crystal & symmetry & system & theory & remark & formation energy ΔE$_{f}$ with the Fermi level at the center of the bandgap [eV] \\
\hline
BaLa$_{2}$ZnS$_{5}$ & I4/mcm & K$_\text{Ba}$ center, in the growth that favours it most & r2SCAN with HSE06 band edges & further charges may be stable & 0.27 \\